DFT results

r²SCAN and r²SCAN+rVV10 predicts that tetragonal MgIn₂Te₄ (space group P4̄2m, No. 111) has a largest component of the Pockels tensor of 6.02 pm/V, a maximum electro-optic figure of merit n³r of 128 pm/V and a maximum n³r/ε with ε along the applied field of 12.0 pm/V.

DFT (r2SCAN) gives tetragonal BeCN₂ (space group I4̄2d, No. 122) a largest component of the Pockels tensor of 0.82 pm/V, a maximum electro-optic figure of merit n³r of 5.77 pm/V and a maximum n³r/ε with ε along the applied field of 1.07 pm/V.

DFT (r2SCAN) predicts that KLiBeF4 (space group P63) has a largest component of the Pockels tensor of 0.66 pm/V, a maximum electro-optic figure of merit n³r of 1.60 pm/V and a maximum n³r/ε with ε along the applied field of 0.33 pm/V.

DFT (r2SCAN) predicts that tetragonal Nb₂Co₂AlSb (space group I4̄2d, No. 122) has a largest component of the Pockels tensor of 2.08 pm/V, a maximum electro-optic figure of merit n³r of 217 pm/V and a maximum n³r/ε with ε along the applied field of 6.31 pm/V.

r²SCAN and r²SCAN+rVV10 gives SrAg2SiSe3S (space group P1) a largest component of the Pockels tensor of 2.47 pm/V, a maximum electro-optic figure of merit n³r of 42.1 pm/V and a maximum n³r/ε with ε along the applied field of 3.16 pm/V.

DFT (r2SCAN) gives monoclinic CuBS₂ (space group P2₁, No. 4) a largest component of the Pockels tensor of 5.35 pm/V, a maximum electro-optic figure of merit n³r of 121 pm/V and a maximum n³r/ε with ε along the applied field of 13.2 pm/V.

r²SCAN and r²SCAN+rVV10 gives cubic Tl₃NbS₄ (space group I4̄3m, No. 217) a largest component of the Pockels tensor of 0.96 pm/V, a maximum electro-optic figure of merit n³r of 16.7 pm/V, a maximum n³r/ε with ε along the applied field of 0.94 pm/V and a refr. index of 2.59.

DFT (r2SCAN) gives Zr2NiRuBi2 (space group I-42d) a largest component of the Pockels tensor of 0.54 pm/V, a maximum electro-optic figure of merit n³r of 47.2 pm/V and a maximum n³r/ε with ε along the applied field of 1.72 pm/V.